DFT results

| compound | space group | theory | remark | longest Fe–neighbour distance in the first coordination sphere [Å] |
|---|---|---|---|---|
| Fe3Pd3Mn2 | Pmmm | r2SCAN | not the ground state | 2.853 |